Calculated properties

Al2 Ba2 Ca1 P4 (space group C2/m), La substituting for Ca (La_{Ca})
functional: r2SCAN+rVV10 with HSE06 band edges
E(+1/0) - E_VBM: 1.00 eV
E_CBM - E(+1/0): 0.02 eV

Bi2InO4F (space group C2/m)
functional: DFT-r2SCAN
electron DOS mass m_de: 0.89 m0
electron effective density of states (Nc) at 300 K: 2.1e+19 cm^-3
spacing of the two lowest CBs: 0.94 eV
effective mass of a hole (m*_h): 1.7 m0
density of states effective mass of holes: 3.0 m0
300 K effective density of valence-band states N_V: 1.3e+20 cm^-3

Na4La3BiS8 (space group R-3m)
functional: r2SCAN+rVV10 shifted to the HSE06 gap
direct absorption edge (α = 1 μm⁻¹): 3.61 eV
calculated absorption edge offset above E_g: 0.44 eV
direct absorption edge (α = 10 μm⁻¹): 3.77 eV
optical absorption coefficient for vertical transitions at a wavelength of 589 nm: 0.00 per μm
ideal solar cell efficiency for a 0.5 μm thick absorber with direct absorption only: 0.7 %

Au4 La1 Mg1 Sc2 (space group R-3m)
functional: DFT-r2SCAN
avg. Bader vol. (La): 22.7 Å³
avg. Bader vol. (Sc): 11.5 Å³
avg. Bader vol. (Mg): 5.8 Å³
avg. Bader vol. (Au): 29.9 Å³

ordered ZnS0.5Se0.25Te0.25 (space group I-42m)
functional: DFT-r2SCAN
remark: without LO-TO splitting
highest Γ-point phonon frequency: 293 cm⁻¹

Ag1 Ga2 Pt2 (space group P4/mbm), (100) surface, 3.7 Å film
functional: DFT-r2SCAN
⟨d_NN⟩: 2.593 Å
slab thickness between the outermost nuclei: 2.124 Å
minimum atomic pair distance r_min: 2.562 Å

B21 Cs1 Na8 O36 (space group I-4), Be substituting for B (Be_{B}), site 2c at 0 0.5 0.25, in the growth that favours it most
functional: r2SCAN with HSE06 band edges
remark: further charges may be stable
energy of formation for net charge 0 with the electron chemical potential at the VBM: 1.03 eV
energy of formation for net charge -1 with the electron chemical potential at the VBM: 3.15 eV

Na1 Ni1 O6 Si2 (space group C2/c)
functional: DFT-r2SCAN
V/N: 10.1 Å^3/atom

Pt1 Se1 Y2 (space group R-3m)
functional: DFT-r2SCAN
g(E_F): 0.71 per eV per atom

Hf4C2BiAs (space group P-6m2)
functional: DFT-r2SCAN
elastic constant C11: 253 GPa
elastic constant C12: 102 GPa
elastic constant C13: 97.7 GPa
elastic constant C33: 259 GPa
elastic constant C44: 92.7 GPa

Ag2 Bi1 Cu1 F8 (space group P-1)
functional: r2SCAN+U
plasma frequency: 0.65 eV
root mean square (RMS) electron velocity on the Fermi surface: 0.79 ×10⁵ m/s
λ × ρ_0: 99.3 ×10⁻¹⁶ Ω m²
min. plasma freq.: 0.47 eV
ħω_p (max): 0.80 eV
ρ × λ (best axis): 66.2 ×10⁻¹⁶ Ω m²

Cd6 O8 Ti1 (space group Fm-3m)
functional: DSH
calculated energy band gap: 2.36 eV

Ga4 Pd3 Zr2 (space group Cmce)
functional: DFT-r2SCAN
Ga 4p electron count per atom (filled states): 2.2
Ga 4p-band center vs. E_F (occupied states): -3.29 eV

Cu3 K2 O12 Se4 (space group P-1)
functional: r2SCAN+U
mean atoms-in-molecules (AIM) charge on K: 0.89 e
mean atoms-in-molecules (AIM) charge on Cu: 1.25 e
mean atoms-in-molecules (AIM) charge on Se: 2.01 e
mean atoms-in-molecules (AIM) charge on O: -1.13 e

Ag2 Br1 N1 O3 (space group Pnma)
functional: DFT-HSE06
calculated energy band gap: 3.12 eV

Cl2 Cs2 N2 O4 Pd1 (space group P-1)
functional: DFT-r2SCAN
first-neighbor distance r(N–O): 1.23 Å
first-neighbor distance r(Pd–N): 2.01 Å
first-neighbor distance r(Pd–Cl): 2.35 Å
first-neighbor distance r(Cs–O): 3.13 Å

CrSe (chromium monoselenide) (space group I4/mmm)
functional: DFT-HSE06
calculated smallest valence-to-conduction band separation at the same k-point: 2.48 eV
calculated E_g (with SOC): 1.06 eV
crystal density: 4.27 g/cm³
energy relative to the most stable decomposition products: 150 meV/atom
lab value: CrSe (P63/mmc): density 6.1 g/cm³

As3 Ga2 In1 (space group Cc), H interstitial (H_{i})
functional: DD-RSH-CAM
E(+1/-1) - E_VBM: 0.95 eV
E_CBM - E(+1/-1): 0.20 eV

Mg4 Pt2 Sr1 Y1 (space group Amm2)
functional: DFT-HSE06
V/N: 23.2 Å^3/atom

ordered Hf0.25Zr0.75Pt2 (space group Immm)
functional: DFT-r2SCAN
wavenumber of the lowest-lying optical phonon at the Brillouin zone centre (negative if imaginary): -30.84 cm⁻¹

Al3 As1 P1 Sb1 (space group C222_1), neutral Sb vacancy (V_{Sb}), 24-atom cell
functional: DFT-HSE06
calculated largest energy gap near the Fermi level: 0.294 eV
calculated electronic gap between occupied and empty levels: 0.000 eV

Be1 Ca2 P2 (space group Cmc2_1)
functional: DFT-r2SCAN
m_h* along a: 0.18 m0
hole effective mass along the b axis: 0.91 m0
hole eff. mass (c direction): 1.0 m0

C2 Mo1 Nb2 Ta1 (space group P3m1)
functional: WC
remark: doubtful: it includes the strain energy of another functional's geometry
formation energy from the elements: -0.50 eV per atom

Co1 Fe14 Si1 (space group Cmmm)
functional: DFT-r2SCAN
Co-site V_zz: 5.95 ×10²¹ V/m²
cobalt electric field gradient (EFG) asymmetry parameter: 0.14
Co NQCC (absolute value): 60.4 MHz
max. NQR freq. (Co): 12.9 MHz
Si-site V_zz: 0.70 ×10²¹ V/m²
silicon electric field gradient (EFG) asymmetry parameter: 0.34

O2 S1 Sm1 Y1 (space group P3m1)
functional: r2SCAN shifted to the HSE06 gap
static refractive index n(0): 2.16
high-frequency dielectric constant: 4.68
n(589 nm): 2.22
zero-frequency electronic birefringence Δn(0): 0.002
birefringence at a wavelength of 589 nm: 0.001
reciprocal dispersive power: 29

Ag5 Cu1 Se4 (space group Immm)
functional: DFT-r2SCAN
Ag 4d electron count per atom (filled states): 9.8
Ag 4d-band center vs. E_F (occupied states): -4.08 eV
Cu 3d electron count per atom (filled states): 9.7
Cu 3d-band center vs. E_F (occupied states): -2.32 eV
Se 4p electron count per atom (filled states): 4.8
Se 4p-band center vs. E_F (occupied states): -3.21 eV

As1 Ga1 V6 (space group Pm-3)
functional: DFT-r2SCAN
absorption cross section per unit volume of a small sphere in water from 400 to 700 nm: 10 μm²/μm³
absorption cross section per unit volume of a small sphere in water from 700 to 1350 nm: 3.6 μm²/μm³

Y3NTe3 (space group P21/c)
functional: r2SCAN and r2SCAN+rVV10
high-frequency dielectric constant: 8.32
ionic contribution to the dielectric constant: 9.93
real part of the refractive index: 2.88
birefringence δ: 0.162
below-gap reflectance: 0.235
electronic polarisability: 33.3 Å³ per formula unit

Y3InS2 (space group P63/mmc)
functional: DFT-r2SCAN
line resistivity at 8 nm linewidth and 300 K (square cross-section, r2SCAN): 114.5 μΩ-cm

La2O2Se (lanthanum oxyselenide) (space group P-3m1), La vacancy (V_{La})
functional: r2SCAN with HSE06 band edges
number of unpaired electrons in the +1 charge state: 0.00
number of unpaired electrons in the -2 charge state: 1
number of unpaired electrons in the -3 charge state: 0.00

Se8 Sn3 Te1 (space group R-3m), at 600 K
functional: r2SCAN+rVV10
κ_L: 2.2 W/m-K
isotopically pure lattice thermal conductivity: 2.2 W/m-K
κ_L at 100 nm grain size: 1.7 W/m-K
lattice thermal diffusivity: 1.4 mm²/s
constant-volume volumetric heat capacity ρc_v: 1.52 MJ/(m³ K)
heat-capacity-weighted anharmonic linewidth (% of frequency): 4.3

YPtSi3 (space group I4mm)
functional: DFT-r2SCAN
R(450 nm): 57 %
R(550 nm): 53 %
R(633 nm): 56 %
R(650 nm): 56 %